CuPt2F12 (P-1) (at 300 K) was studied in r2SCAN+rVV10, where its phonon thermal conductivity along the a axis equals 2.3 W m-1 K-1, its phonon thermal conductivity along b equals 2.8 W m-1 K-1 and its c-axis lattice thermal conductivity equals 1.4 W m-1 K-1.
Within r2SCAN+rVV10, HfSeS (P2₁/m) (for T = 300 K) is found to have a phonon thermal conductivity along the a axis of 12 W m-1 K-1, a phonon thermal conductivity along b of 13 W m-1 K-1 and a c-axis lattice thermal conductivity of 2.0 W m-1 K-1.
ZnScCrO₄ (Imma) (for T = 600 K) was studied in r2SCAN+U, where its lattice thermal conductivity (kL) equals 11 W m-1 K-1, its isotope-pure lattice thermal conductivity (LTC) equals 11 W m-1 K-1, its κL at 100 nm grain size equals 6.2 W m-1 K-1, its thermal diffusivity of the lattice equals 3.0 mm²/s, its ρc_v equals 3.46 MJ/(m³ K) and its heat-capacity-weighted anharmonic phonon linewidth as a percentage of frequency equals 2.4.
Within r2SCAN, V₃B₄ (Immm) (for T = 600 K) (remark: metallic, and in good metals electrons carry most of the heat; by r2SCAN, their part is 72 W/(m K) at 300 K; the lattice part leaves out scattering by electrons, so may be too high) is found to have a lattice thermal conductivity (kL) of 42 W m-1 K-1, an isotope-pure lattice thermal conductivity (LTC) of 42 W m-1 K-1, a κL at 100 nm grain size of 21 W m-1 K-1, a thermal diffusivity of the lattice of 9.7 mm²/s, a ρc_v of 4.29 MJ/(m³ K) and a heat-capacity-weighted anharmonic phonon linewidth as a percentage of frequency of 1.1.
Mg2GaCr3S8 (R-3m) (at 600 K) was studied in r2SCAN, where its lattice thermal conductivity (kL) equals 5.0 W m-1 K-1, its isotope-pure lattice thermal conductivity (LTC) equals 5.0 W m-1 K-1, its κL at 100 nm grain size equals 3.1 W m-1 K-1, its thermal diffusivity of the lattice equals 2.4 mm²/s, its ρc_v equals 2.11 MJ/(m³ K) and its heat-capacity-weighted anharmonic phonon linewidth as a percentage of frequency equals 2.0.
K₂Ti(IO₃)₆ (R3̄) (for T = 600 K) was studied in r2SCAN, where its phonon thermal conductivity along the a axis equals 1.1 W m-1 K-1, its phonon thermal conductivity along b equals 1.1 W m-1 K-1 and its c-axis lattice thermal conductivity equals 0.97 W m-1 K-1.
Sr₃CaMn₂O₈ (P4mm) (for T = 300 K) was studied in r2SCAN+U, where its phonon thermal conductivity along the a axis equals 5.2 W m-1 K-1, its phonon thermal conductivity along b equals 5.2 W m-1 K-1 and its c-axis lattice thermal conductivity equals 2.7 W m-1 K-1.
Within r2SCAN, Ca₄BiAsO (I4mm) (for T = 300 K) is found to have a phonon thermal conductivity along the a axis of 3.3 W m-1 K-1, a phonon thermal conductivity along b of 3.3 W m-1 K-1 and a c-axis lattice thermal conductivity of 2.1 W m-1 K-1.
CaAl2S4 (Cccm) (at 600 K) was studied in r2SCAN, where its phonon thermal conductivity along the a axis equals 3.1 W m-1 K-1, its phonon thermal conductivity along b equals 1.1 W m-1 K-1 and its c-axis lattice thermal conductivity equals 0.99 W m-1 K-1.
Within r2SCAN+rVV10, Li₂BaSiSe₄ (I4̄2m) (for T = 300 K) is found to have a lattice thermal conductivity (kL) of 3.0 W m-1 K-1, an isotope-pure lattice thermal conductivity (LTC) of 3.0 W m-1 K-1, a κL at 100 nm grain size of 2.1 W m-1 K-1, a thermal diffusivity of the lattice of 1.9 mm²/s, a ρc_v of 1.52 MJ/(m³ K) and a heat-capacity-weighted anharmonic phonon linewidth as a percentage of frequency of 2.2.
Within r2SCAN+rVV10, BaMgS₂ (Pmmn) (for T = 300 K) is found to have a phonon thermal conductivity along the a axis of 3.2 W m-1 K-1, a phonon thermal conductivity along b of 5.1 W m-1 K-1 and a c-axis lattice thermal conductivity of 2.7 W m-1 K-1.
cobalt sulphate (Cmcm) (for T = 300 K) was studied in r2SCAN+U, where its lattice thermal conductivity (kL) equals 6.5 W m-1 K-1, its isotope-pure lattice thermal conductivity (LTC) equals 6.5 W m-1 K-1, its κL at 100 nm grain size equals 4.9 W m-1 K-1, its thermal diffusivity of the lattice equals 2.7 mm²/s, its ρc_v equals 2.41 MJ/(m³ K) and its heat-capacity-weighted anharmonic phonon linewidth as a percentage of frequency equals 2.0.
Cd₂Sn₂SbP₃ (C2) (for T = 600 K) was studied in r2SCAN+rVV10, where its phonon thermal conductivity along the a axis equals 3.6 W m-1 K-1, its phonon thermal conductivity along b equals 3.3 W m-1 K-1 and its c-axis lattice thermal conductivity equals 3.9 W m-1 K-1.
Within r2SCAN+U, CaNiSi₂O₆ clinopyroxene (for T = 300 K) is found to have a phonon thermal conductivity along the a axis of 6.9 W m-1 K-1, a phonon thermal conductivity along b of 5.9 W m-1 K-1 and a c-axis lattice thermal conductivity of 10 W m-1 K-1.
Within r2SCAN, Cs₂SnGe₃O₉ (P6₃/m) (for T = 600 K) is found to have a phonon thermal conductivity along the a axis of 1.0 W m-1 K-1, a phonon thermal conductivity along b of 1.0 W m-1 K-1 and a c-axis lattice thermal conductivity of 1.4 W m-1 K-1.
Within r2SCAN+U, Mn₂CrO₄ (C2/c) (for T = 600 K) is found to have a lattice thermal conductivity (kL) of 8.1 W m-1 K-1, an isotope-pure lattice thermal conductivity (LTC) of 8.1 W m-1 K-1, a κL at 100 nm grain size of 5.6 W m-1 K-1, a thermal diffusivity of the lattice of 2.3 mm²/s, a ρc_v of 3.50 MJ/(m³ K) and a heat-capacity-weighted anharmonic phonon linewidth as a percentage of frequency of 2.4.
Within r2SCAN, La3BiO7 (Cmcm) (at 300 K) is found to have a phonon thermal conductivity along the a axis of 2.5 W m-1 K-1, a phonon thermal conductivity along b of 3.3 W m-1 K-1 and a c-axis lattice thermal conductivity of 4.2 W m-1 K-1.
Within r2SCAN, ZnInON (Pmc21) (at 300 K) is found to have a phonon thermal conductivity along the a axis of 17 W m-1 K-1, a phonon thermal conductivity along b of 14 W m-1 K-1 and a c-axis lattice thermal conductivity of 18 W m-1 K-1.
Within r2SCAN, HfTiSi₂O₈ (I4̄m2) (for T = 600 K) is found to have a lattice thermal conductivity (kL) of 5.1 W m-1 K-1, an isotope-pure lattice thermal conductivity (LTC) of 5.2 W m-1 K-1, a κL at 100 nm grain size of 4.3 W m-1 K-1, a thermal diffusivity of the lattice of 1.5 mm²/s, a ρc_v of 3.53 MJ/(m³ K) and a heat-capacity-weighted anharmonic phonon linewidth as a percentage of frequency of 3.2.
hexagonal La2O2S (P-3m1) (at 600 K) was studied in r2SCAN, where its phonon thermal conductivity along the a axis equals 5.5 W m-1 K-1, its phonon thermal conductivity along b equals 5.5 W m-1 K-1 and its c-axis lattice thermal conductivity equals 4.1 W m-1 K-1.
Within r2SCAN+U, ZnIn2VO6 (P1) (at 600 K) is found to have a lattice thermal conductivity (kL) of 2.9 W m-1 K-1, an isotope-pure lattice thermal conductivity (LTC) of 2.9 W m-1 K-1, a κL at 100 nm grain size of 2.3 W m-1 K-1, a thermal diffusivity of the lattice of 0.87 mm²/s, a ρc_v of 3.36 MJ/(m³ K) and a heat-capacity-weighted anharmonic phonon linewidth as a percentage of frequency of 5.7.
Within r2SCAN, Zn₂Si₂AsP₃ (C2) (for T = 300 K) is found to have a lattice thermal conductivity (kL) of 23 W m-1 K-1, an isotope-pure lattice thermal conductivity (LTC) of 24 W m-1 K-1, a κL at 100 nm grain size of 6.6 W m-1 K-1, a thermal diffusivity of the lattice of 13 mm²/s, a ρc_v of 1.81 MJ/(m³ K) and a heat-capacity-weighted anharmonic phonon linewidth as a percentage of frequency of 0.71.
strontium dialuminate (Pmn2₁) (for T = 300 K) was studied in r2SCAN, where its lattice thermal conductivity (kL) equals 2.0 W m-1 K-1, its isotope-pure lattice thermal conductivity (LTC) equals 2.0 W m-1 K-1, its κL at 100 nm grain size equals 1.9 W m-1 K-1, its thermal diffusivity of the lattice equals 0.94 mm²/s, its ρc_v equals 2.09 MJ/(m³ K) and its heat-capacity-weighted anharmonic phonon linewidth as a percentage of frequency equals 4.6.
ordered Hg₀.₅Cd₀.₅O (C2/m) (for T = 600 K) was studied in r2SCAN, where its phonon thermal conductivity along the a axis equals 3.8 W m-1 K-1, its phonon thermal conductivity along b equals 4.0 W m-1 K-1 and its c-axis lattice thermal conductivity equals 7.0 W m-1 K-1.